[GGA-PBEsol] VAu2 (Immm) (remark: not the ground state): net magnetization = 0.5 μ_B/atom
[HSE] Rh2O3(II)-type Fe2O3, ε_biax = -0.75% in the (100) plane: net magnetization = 2.0 μ_B/atom [lab value: unstrained Fe2O3 (γ, Fd-3m): saturation moment per atom = 0.49 μB (approximate)]